{"compound": "Ac6OsO12", "space_group": "R-3", "method": "DFT-r2SCAN", "volume magnetization μ_0M [T]": 0.070}
{"compound": "Co₄TaTi₅", "space_group": "#123", "method": "DFT-r2SCAN", "volume magnetization μ_0M [T]": 0.27, "spin polarization P at the Fermi energy [%]": 31}
{"compound": "AlGa₂Y₆", "space_group": "#189", "method": "DFT-r2SCAN", "volume magnetization μ_0M [T]": 0.16, "spin polarization P at the Fermi energy [%]": 65}
{"compound": "VSI", "space_group": "#11", "method": "r2SCAN+rVV10", "volume magnetization μ_0M [T]": 0.30, "spin polarization P at the Fermi energy [%]": 100}